First-principles data

With PET-OMat-S (machine-learned potential), we obtain for NiCd6 (space group R-3m) an elastic stiffness c11 of 81.87 GPa, an elastic stiffness c12 of 60.95 GPa, an elastic stiffness c13 of 39.78 GPa, an elastic stiffness c33 of 73.38 GPa and an elastic stiffness c44 of -1.34 GPa.

Calculations on the NiPt8(301) surface (space group I4/mmm) (outermost layer NiPt8, subsurface NiPt8) with r²SCAN yield a displacement of surface platinum atoms away from the middle of the slab of 0.00 Å and a displacement of surface nickel atoms away from the middle of the slab of -0.02 Å.